First-principles data

r2SCAN+rVV10 gives tetragonal TiTaN2 in P4/mmm a total spin moment of 0.00 μB/formula unit.
DFT (PBEsol) predicts that hexagonal TaCrPt6 in P-6m2 (remark: doubtful: two programs disagree under PBEsol; another spin order may be lower) has a total spin moment of 3.00 μB/formula unit.
DFT (PBE) predicts that TiNbO4 in I-4m2 has a total spin moment of 0.58 μB/formula unit.
DFT (PBEsol) predicts that MnGe in P213 (remark: other calculations of this phase find no net moment) has a total spin moment of 1.86 μB/formula unit.
r2SCAN+rVV10 gives monoclinic TaNbS4 in Pm a total spin moment of 0.00 μB/formula unit.
r2SCAN+rVV10 predicts that trigonal GaAsBr in P-3m1 has a total spin moment of 0.00 μB/formula unit.
HSEsol gives trigonal RbCuAlF6 in P312 (remark: another spin order may be lower) a total spin moment of 1.00 μB/formula unit.
optB88-vdW gives rhombohedral PbNiC2O6 in R-3m (remark: another spin order may be lower) a total spin moment of 2.0 μB/formula unit.
DFT (r2SCAN) gives trigonal Ga4Cr2O9 in P-3c1 a total spin moment of 0.00 μB/formula unit.
r2SCAN+rVV10 predicts that half-Heusler YNiSb has a total spin moment of 0.00 μB/formula unit.
DFT (r2SCAN) predicts that Gd4O5 in P-3m1 (remark: the magnetic order is undecided) has a total spin moment of 3.74 μB/formula unit.
DFT (r2SCAN) gives orthorhombic Li2ZnFeF7 in Ima2 a total spin moment of 0.00 μB/formula unit.
r2SCAN+U gives monoclinic TiVO4 in P2/c a total spin moment of 1.00 μB/formula unit.
rVV10 predicts that WV3S8 in P-6m2 (remark: another spin order may be lower) has a total spin moment of 2.61 μB/formula unit.
r2SCAN+rVV10 predicts that BaHgGeSe4 in Ama2 has a total spin moment of 0.00 μB/formula unit.
DFT (r2SCAN) predicts that rhombohedral FeInSn2O6 in R3 has a total spin moment of 3.77 μB/formula unit.